DFT results

crystal	symmetry	case	method	remark	result
CoNiPt	I4mm	-	r2SCAN meta-GGA	-	site-projected magnetic moment of Co 2.12 μ_B; site-projected magnetic moment of Ni 0.87 μ_B; site-projected magnetic moment of Pt 0.30 μ_B
Tb₃CuSiSe₇	P6₃	substitutional Zr on the Tb site (Zr_Tb)	HSE06 hybrid DFT	4f levels left out	trap level E_t − E_v (+/0) 1.56 eV; trap depth E_c − E_t (+/0) 0.79 eV
In₁₂Sb(PF₆)₁₁F₆	P3̄m1	-	r2SCAN meta-GGA	-	volume per atom 15.2 Å^3/atom
6H-SiC	P6₃mc	-	at 0 K, r2SCAN	-	maximum clamped Pockels coefficient r^S 0.28 pm/V; maximum clamped EO figure of merit n³r/ε_r (ε_r in the field direction) 0.48 pm/V; clamped n³r along the optimal direction 4.8 pm/V
Ag₂AlBSe₄	I4̄	-	GW (G₀W₀@r2SCAN)	-	calculated energy gap 2.55 eV
MgSeTe (Te content 87.5%)/CdSeTe (Te content 18.75%) heterojunction, coherently strained to (001)-oriented MgSe₀.₃₇₅Te₀.₆₂₅	-	-	HSE06 + SOC	-	barrier height for electrons going from MgSe₀.₁₂₅Te₀.₈₇₅ to CdSe₀.₈₁₂₅Te₀.₁₈₇₅ -1.529 eV; barrier height for holes going from MgSe₀.₁₂₅Te₀.₈₇₅ to CdSe₀.₈₁₂₅Te₀.₁₈₇₅ -0.154 eV; calculated E_g(MgSe₀.₁₂₅Te₀.₈₇₅) 2.871 eV; calculated E_g(CdSe₀.₈₁₂₅Te₀.₁₈₇₅) 1.188 eV
TmAgSe₂	P4̄2₁m	-	r2SCAN meta-GGA	-	volume per atom 23.7 Å^3/atom
HfRh₃B	Pm3̄m	free holes	r2SCAN + SOC	The undoped crystal's own electrons and holes change the coefficient by 10 μV/K or more up to 10²⁰ per cm³ at 300 K, up to 10²¹ at 600 K and up to 10²¹ at 900 K, and the second set's often at heavier doping and lower temperature too. Those values, of which some even have their sign reversed, hang on the gap, and on giving electrons and holes the same relaxation time. r2SCAN usually makes a gap too narrow. HSE06 gives these bands a gap of 0.11 eV	Seebeck coefficient S at room temperature and doping concentration 1e+18 cm⁻³ 5 μV/K; Seebeck coefficient S at room temperature and doping concentration 1e+19 cm⁻³ 57 μV/K; Seebeck coefficient S at room temperature and doping concentration 1e+20 cm⁻³ 229 μV/K; Seebeck coefficient S at room temperature and doping concentration 1e+21 cm⁻³ 111 μV/K